Computed values

NiMn$_2$(BO$_3$)$_2$ (P2$_1$2$_1$2) | r²SCAN+U | cell volume V 219.6 Å³ | number of atoms in the cell 22